According to r2SCAN meta-GGA, W3B5 (space group P-62m) has a unit-cell volume (Z = 1) of 74.56 Å³.
At the revTPSS level, ReIr2Al4 (space group I41/amd) shows a cell volume V of 765.5 Å³ and a number of formula units Z of 8.